formula & space group & functional & result \\
\hline
Ni3Ga & Pm-3m & CHGNet 0.3.0 (machine-learned potential) & cell volume 45.64 Å³; number of formula units Z 1; volume per atom 11.41 Å³ \\
NiSi$_2$Y$_2$Zn & Pmm2, orthorhombic & r2SCAN+rVV10 & cell volume 112.7 Å³; number of formula units Z 1 \\
hcp Pt & - & DFT (r2SCAN) & cell volume (2 atoms) 30.91 Å³ \\
BaCuMnTe$_3$ & P2$_1$/m, monoclinic & DFT (PBEsol) & cell volume 331.1 Å³; number of atoms in the cell 12; volume per atom 27.59 Å³ \\
BaPb2F5I & P4/nmm & DFT (PBEsol) & cell volume 354.9 Å³; number of atoms in the cell 18 \\
CaHLaN$_2$ & Pmn2$_1$, orthorhombic & r2SCAN+rVV10 & cell volume 141.6 Å³; number of atoms in the cell 10; volume per atom 14.16 Å³ \\
GaAl2P2As & Imm2 & DFT (r2SCAN) & cell volume (12 atoms) 254.2 Å³ \\
Ta3Co4Cu & Pmmm & DFT (PBEsol) & cell volume (Z = 1) 103.2 Å³; volume per atom 12.89 Å³ \\
Ga$_3$Ni$_5$ & Cmmm, orthorhombic & MACE-MPA-0 (machine-learned potential) & cell volume 190.9 Å³; number of formula units Z 2 \\
AuLuSi & P$\bar{6}$m2, hexagonal & r2SCAN+rVV10 & cell volume 112.5 Å³; number of formula units Z 2; volume per atom 18.75 Å³ \\
RuSrZn & P$\bar{6}$m2, hexagonal & vdW-DF & cell volume (Z = 1) 72.73 Å³ \\
InCu3O2 & R-3m & DFT (PBEsol) & cell volume (hexagonal axes) 274.4 Å³; number of formula units Z 3 \\
SiSn & Cm, monoclinic & DFT (PBE) & cell volume (16 atoms) 448.2 Å³ \\
InSi$_2$Ti$_3$ & P4/mmm, tetragonal & PET-OMAD-S (machine-learned potential) & cell volume (6 atoms) 92.94 Å³; volume per atom 15.49 Å³ \\
SSeW & R$\bar{3}$m, rhombohedral & r2SCAN+rVV10 & cell volume (hexagonal axes, Z = 6) 367.7 Å³ \\
AgHgSbS3 & Cmc21 & DFT (r2SCAN) & cell volume 598.3 Å³; number of formula units Z 4 \\